Simulation summary

BaGe3 in P63/mmc, (11-22) surface; DFT-r2SCAN; work function 3.55 eV
4H-silver in P6₃/mmc, (101̄1) surface, thickness t = 9.0 Å; r2SCAN+D3(BJ) (remark: doubtful); work function 4.35 eV [measured: Ag (phase not stated): work function = 4.26 eV (relatively uncertain, photoemission)]
Ga₂La₅ in C2/c, (001) surface, thickness t = 8.7 Å; DFT-PBEsol (remark: doubtful: the cells may differ in a second way, such as a distortion that only some of them made, so their differences needn't come from the stated change); work function 2.81 eV
Co2O(PO4) in I41/amd, (001) surface, ending in half a plane of Co over 2 O; DFT-r2SCAN; work function 5.43 eV
HfNi₄P₂ in P4₂/mnm, (110) surface, outermost layer a half-occupied layer of Ni, subsurface 2 Ni and P; DFT-r2SCAN; work function 4.61 eV
C₃GaV₄ in P6₃/mmc, (0001) surface, outermost layer V, subsurface C; DFT-r2SCAN; work function 4.59 eV
AlBa₃O₅ in I4/mcm, (001) surface, outermost layer Ba₂O, subsurface 2 O; DFT-r2SCAN; work function 1.21 eV
Zr5S2 in C2/c, (001) surface, 12.7 Å film; r2SCAN+SOC; work function 3.49 eV